formula  space group  functional  result
SrZrSb2O8  No. 65  r2SCAN  cell volume 320.0 Å³; number of formula units Z 2; volume per atom 13.33 Å³
Ti4NbCo5  P4/mmm  r2SCAN+rVV10  unit cell volume 134.8 Å³; number of formula units Z 1; volume per atom 13.48 Å³
GdPd2Si  No. 62  MACE-MPA-0 (machine-learned potential)  unit cell volume (16 atoms) 289.3 Å³
Cu3Ni3Sn2  No. 69  PET-OMat-S (machine-learned potential)  conventional cell volume (Z = 4) 435.0 Å³
Rh2CrSn  No. 123  r2SCAN  conventional cell volume 61.32 Å³; number of atoms in the cell 4; volume per atom 15.33 Å³
ThIrSb  F-43m  r2SCAN+rVV10  unit cell volume (12 atoms) 302.5 Å³
TbCoGa  No. 62  r2SCAN  unit cell volume (Z = 4) 211.9 Å³
Rb2VCl4Br2  No. 139  MACE-MPA-0 (machine-learned potential)  conventional cell volume (Z = 2) 564.6 Å³; volume per atom 31.36 Å³
PbCd2Sn2S5  No. 139  PET-OMat-S (machine-learned potential)  volume of the conventional unit cell 477.9 Å³; number of formula units Z 2; volume per atom 23.90 Å³
Nb2Ni3Ge  No. 194  PBEsol  volume of the unit cell 156.4 Å³; number of formula units Z 2; volume per atom 13.03 Å³
LiZr3C2O2  No. 166  r2SCAN  conventional cell volume (hexagonal axes, 24 atoms) 288.5 Å³
VSn  No. 166  vdW-DF3-opt2  unit cell volume (hexagonal axes, 6 atoms) 107.2 Å³
VW2  I4/mmm  HSE06  unit cell volume 88.74 Å³; number of atoms in the cell 6
B1 HfN  -  PBE  unit-cell volume 93.25 Å³; number of atoms in the cell 8
Hf2ZrSnSe8  P2/m  PBE+D3(BJ)  unit cell volume 296.7 Å³; number of atoms in the cell 12
LiSi2BO6  Ibam  r2SCAN  volume of the conventional unit cell (40 atoms) 453.6 Å³
Li2Ta2Se3S  P3m1  r2SCAN  unit-cell volume 140.1 Å³; number of atoms in the cell 8
SnNBr  No. 166  SCAN+rVV10  conventional cell volume (hexagonal axes, Z = 6) 340.6 Å³; volume per atom 18.92 Å³
CoZn  No. 59  PBEsol  conventional cell volume (Z = 2) 46.73 Å³
ZrCu4Zn8  I4/mmm  r2SCAN  cell volume (Z = 2) 356.5 Å³
Cs2AgTaSe4  Fddd  optPBE-vdW  cell volume V (64 atoms) 2329 Å³
SiO2  No. 182  HSE06  conventional cell volume 191.1 Å³; number of atoms in the cell 12; volume per atom 15.93 Å³
V3NF3  P-4m2  r2SCAN+U  unit cell volume (Z = 1) 80.64 Å³; volume per atom 11.52 Å³
K2PBr5  No. 107  SevenNet-l3i5 (machine-learned potential)  unit-cell volume (16 atoms) 568.9 Å³